First-principles data

[r2SCAN] MnCo5 [P4/mmm]: Mn 3d contribution to N(EF) in states per eV per Mn atom = 0.33, Co 3d contribution to N(EF) in states per eV per Co atom = 0.95
[r2SCAN] Cu2InVS4 [Ama2]: energy above the convex hull = 113 meV/atom, crystal binding energy relative to isolated atoms = 4.01 eV atom⁻¹, theoretical density = 3.89 g/cc